KIrIn (space group #216)
functional: SevenNet-0 (machine-learned potential)
volume of the unit cell: 317.7 Å³
number of formula units Z: 4

SrNi2Ge2 (space group #139)
functional: SevenNet-l3i5 (machine-learned potential)
volume of the unit cell (Z = 2): 181.3 Å³
volume per atom: 18.13 Å³

C14H4Cl6N4 (space group #2)
functional: r2SCAN+D3(BJ)-ATM+SOC
volume of the unit cell: 385.9 Å³
number of formula units Z: 1

HGaO2 (space group R3m)
functional: MACE-MPA-0 (machine-learned potential)
volume of the unit cell (hexagonal axes, Z = 3): 108.9 Å³
volume per atom: 9.076 Å³

CaSc2Zn9 (space group #12)
functional: r2SCAN
volume of the unit cell (Z = 2): 401.8 Å³
volume per atom: 16.74 Å³

PbSnSTe (space group P4/mmm)
functional: LDA
volume of the unit cell (Z = 1): 112.3 Å³
volume per atom: 28.08 Å³

AgCa2AlTe4 (space group #121)
functional: HSE06
volume of the unit cell (Z = 2): 599.7 Å³

BaInAs (space group Pnma)
functional: r2SCAN+rVV10
volume of the unit cell (Z = 4): 379.3 Å³

LaPt (space group #63)
functional: vdW-DF2
volume of the unit cell (8 atoms): 226.4 Å³

ScGa2N3 (space group #71)
functional: r2SCAN
volume of the unit cell (Z = 2): 122.1 Å³
volume per atom: 10.17 Å³

Rb4GeO4 (space group #2)
functional: MACE-MPA-0 (machine-learned potential)
volume of the unit cell (Z = 2): 399.0 Å³

BaSrY2Pd4 (space group #25)
functional: r2SCAN
volume of the unit cell: 207.6 Å³
number of formula units Z: 1